With MACE-MPA-0 (machine-learned potential), we obtain for orthorhombic Al9NbTaTi in Fmm2, orthorhombic a lowest optical phonon at the zone centre (negative if imaginary) of 102.5 cm⁻¹. With r²SCAN, we obtain for hexagonal Laves phase Ir2Mg a superconducting gap of 0.40 meV, a gap spread of 63 %, a London penetration depth of 56 nm, a coherence length of 130 nm, a Sommerfeld coefficient with phonon enhancement of 9.0 mJ/(K² mol of formula units) and a states of both spins at Fermi level of 0.77 per eV per atom. Calculations on MnV(PO4)2 in P1 with r2SCAN+U shifted to the HSE06 gap yield a refractive index at 589 nm (at 58° from a) of 1.79, a refractive index at 589 nm (at 47° from a) of 1.86 and a refractive index at 589 nm (at 31° from b) of 1.92. Calculations on As substituting for Se (site 1 of 2) in a sheet of ZrSe2I2 (1 in 12) with HSEsol yield an ionization potential of 5.87 eV. With r2SCAN+rVV10 with HSE06 band edges, we obtain for GeTe(11-20) (R3m) with a Fe2B(101) (I4/mcm) overlayer (remark: this method failed a lab check: a barrier's change between two metals on one substrate) an electron barrier of 0.65 eV. Calculations on orthorhombic CrAg3F8 in C222, orthorhombic with r2SCAN+U yield a log moment slope with log volume of 0.38 and a hydrostatic bulk modulus of 28.4 GPa. With HSE06, we obtain for V_Al in kappa-aluminum oxide (site 4a at 0.18 0.35 0.2) a transition level above valence band (+2/+1) of 0.78 eV, a transition level below conduction band (+2/+1) of 6.22 eV, a transition level above valence band (+1/-2) of 1.67 eV, a transition level below conduction band (+1/-2) of 5.33 eV, a transition level above valence band (-2/-3) of 1.85 eV and a transition level below conduction band (-2/-3) of 5.15 eV. With r²SCAN, we obtain for orthorhombic GaCoDy in Pnma, orthorhombic a Curie Weiss temperature without 4f moments of -351 K. Calculations on orthorhombic Pt2MoV in Cmmm, orthorhombic with r²SCAN yield a field gradient Vzz (V) of 0.47 ×10²¹ V/m², a quadrupole coupling size (V) of 0.593 MHz and a highest NQR line (V) of 0.119 MHz. With r²SCAN, we obtain for rhombohedral Ti4MgS8 in R-3m, rhombohedral a bulk modulus of 52 GPa. Calculations on sulvanite copper niobium sulfide (temperature: 300, mass of: Nb, mass: 180.9) with Boltzmann equation in r2SCAN, with Nb's mass set to 180.9 yield a share of the lattice thermal conductivity that is tunnelling between modes at 300 K by the Boltzmann equation in r2SCAN, with one element's mass changed of 1.95 %, a share of the heat-carrying phonons' scattering that is by four-phonon collisions at 300 K by the Boltzmann equation in r2SCAN, with one element's mass changed of 11.3 %, a free path beyond which half of the heat is carried at 300 K by the Boltzmann equation in r2SCAN, with one element's mass changed of 61.8 nm, a lattice thermal conductivity along a at 300 K by the Boltzmann equation in r2SCAN, with one element's mass changed of 4.92 W/(m K), a lattice thermal conductivity along b at 300 K by the Boltzmann equation in r2SCAN, with one element's mass changed of 4.92 W/(m K) and a lattice thermal conductivity along c at 300 K by the Boltzmann equation in r2SCAN, with one element's mass changed of 4.92 W/(m K). With r²SCAN, we obtain for orthorhombic AgTlSe in Pnma, orthorhombic an electronic permittivity of 13.1, an ionic permittivity of 30.4, a refractive index of 3.62, a birefringence of 0.247, a reflectance below the gap of 0.321 and an electronic polarisability of 14.2 Å³ per formula unit. Calculations on MoBr3 in P63/mcm (at 600 K) with r2SCAN+U+rVV10 yield a frequency below which heat is carried in 100 nm grains (50%) of 49 cm-1 and a frequency below which heat is carried in 100 nm grains (90%) of 212 cm-1. With r²SCAN, we obtain for rhombohedral Ru3WSi4 in R3, rhombohedral a lattice constant a of 6.701 Å, a lattice constant c of 8.228 Å, a density of 9.331 g/cm³ and a mean distance to the nearest neighbour of 2.391 Å. Calculations on P_i in cubic AlGa3P4 in P-43m, cubic with HSE06 yield a transition level above valence band (+1/0) of 1.25 eV, a transition level below conduction band (+1/0) of 1.04 eV, a transition level above valence band (0/-1) of 1.28 eV and a transition level below conduction band (0/-1) of 1.01 eV. With r²SCAN, we obtain for tetragonal AgKO in I4/mmm, tetragonal a field gradient Vzz (K) of -2.82 ×10²¹ V/m², a field gradient's asymmetry (K) of 0.89, a quadrupole coupling size (K) of 4.11 MHz, a highest NQR line (K) of 2.31 MHz, a field gradient Vzz (Ag) of -22.3 ×10²¹ V/m² and a field gradient's asymmetry (Ag) of 0.14.